First-principles data

| Crystal | Symmetry | Method | Result |
|---|---|---|---|
| Ag2Sn3GeAs6 | No. 1 | r²SCAN | volume of the unit cell 321.2 Å³; number of formula units Z 1 |
| SrCa2GeI2 | No. 22 | r2SCAN+rVV10 | volume of the unit cell 3293 Å³; number of formula units Z 16; volume per atom 34.30 Å³ |
| hexagonal GaN | - | GGA-PBEsol | volume of the unit cell (4 atoms) 45.44 Å³ |
| NiGeO2 | No. 1 | r²SCAN | volume of the unit cell (8 atoms) 93.36 Å³ |